First-principles data

r²SCAN+rVV10, harmonic run on rutile GeO2 (P42/mnm) finished: high-to-low edge ratio of the lowest-lying vibrational band gap at the r2SCAN level (1 if no gap opens) = 1.05, E_ZPE (r2SCAN) = 85.3 meV atom⁻¹, entropy of lattice vibrations at 298 K at the r2SCAN level = 39.9 J/(mol K) [measured: standard entropy 9.5 cal/(mol K) (tetragonal, 298 K)]
r²SCAN+rVV10, harmonic run on Cd4TeS3 (I-42m) finished: high-to-low edge ratio of the lowest-lying vibrational band gap at the r2SCAN level (1 if no gap opens) = 1.05, E_ZPE (r2SCAN) = 28.8 meV atom⁻¹, entropy of lattice vibrations at 298 K at the r2SCAN level = 313.6 J/(mol K)
r²SCAN, harmonic run on L12-ordered CoNi3 finished: high-to-low edge ratio of the lowest-lying vibrational band gap at the r2SCAN level (1 if no gap opens) = 1, E_ZPE (r2SCAN) = 38.0 meV atom⁻¹, entropy of lattice vibrations at 298 K at the r2SCAN level = 109.2 J/(mol K)
r²SCAN, harmonic run on Sr3Al3N5 (P-1) finished: high-to-low edge ratio of the lowest-lying vibrational band gap at the r2SCAN level (1 if no gap opens) = 1, E_ZPE (r2SCAN) = 70.0 meV atom⁻¹, entropy of lattice vibrations at 298 K at the r2SCAN level = 210 J/(mol K)